Bi3NbO5 (I4mm) was studied in r²SCAN+rVV10, where its net moment equals 0.00 μB per formula unit. Within r²SCAN+rVV10, Li2PbIrBr8 (#10) is found to have a magnetic moment of 0.00 μB/formula unit. AcRu2Si2 (#139) was studied in DFT-r2SCAN, where its magnetic moment equals 0.00 μB per formula unit. Fe6CoMn2Ni3 (#99) was studied in DFT-r2SCAN (remark: another spin order may be lower), where its net moment equals 25.73 μB per formula unit. TiVP4O14 (#1) was studied in DFT-PBE (remark: another spin order may be lower), where its magnetic moment equals 1.0 μB per formula unit. Gd3Pd2Tl3 (P-62m) was studied in DFT-r2SCAN, where its magnetic moment equals 0.00 μB/formula unit. Ac2ZrS5 (#55) was studied in DFT-r2SCAN, where its total magnetic moment equals 0.00 μB per formula unit. B1 FeO was studied in PW91 (remark: other calculations of this phase find no net moment), where its magnetic moment per formula unit equals 4.0 μB.